Within DFT-PBEsol, thallium metaniobate (TlNbO3) [Ima2] is found to have a magnetic moment of 0.00 μB per formula unit.
Within DFT-r2SCAN, Pd6Pt2Au3 [P-1] is found to have a magnetic moment of 2.24 μB per formula unit.